First-principles data

formula & symmetry & method & remark & result \\
\hline
Y3Cu2Zn & P4/mmm & DFT-r2SCAN & - & unit cell volume 128.1 Å³; number of formula units Z 1 \\
Cu3 Ni3 Sn2 & No. 25 & PET-OMAD-S (machine-learned potential) & - & unit cell volume (8 atoms) 104.1 Å³ \\
CdMoTeO6 & P-421m & PBE+D3 & D3 may have made this false & unit cell volume (18 atoms) 255.1 Å³ \\
karelianite (V2O3) & - & MACE-MPA-0 (machine-learned potential) & - & unit cell volume (hexagonal axes, Z = 6) 319.5 Å³ \\
Hg1 Pb2 S4 Zn1 & No. 8 & MACE-MPA-0 (machine-learned potential) & - & unit cell volume 866.6 Å³; number of formula units Z 4; volume per atom 27.08 Å³ \\
S2 Sn1 & No. 137 & HSE06+D3(BJ) & - & unit cell volume 148.1 Å³; number of formula units Z 2 \\
BaCeNiS3 & Cmcm & DFT-r2SCAN & - & unit cell volume 559.7 Å³; number of formula units Z 4 \\
Na2 S4 Sn1 Zn1 & No. 121 & DFT (LDA) & - & unit cell volume (Z = 2) 375.9 Å³ \\
Al1 Au1 Ti1 & No. 71 & AM05 & - & unit cell volume (Z = 4) 191.1 Å³; volume per atom 15.93 Å³ \\
Ca2 S1 Se1 & No. 166 & r2SCAN+rVV10 & - & unit cell volume (hexagonal axes) 291.4 Å³; number of formula units Z 3 \\
Cs1 Li1 O2 Zn1 & No. 119 & DFT-PBEsol & - & unit cell volume 148.4 Å³; number of formula units Z 2 \\
Cd1 Hg1 Te2 & No. 62 & HSE06+D3 & - & unit cell volume 511.2 Å³; number of formula units Z 4 \\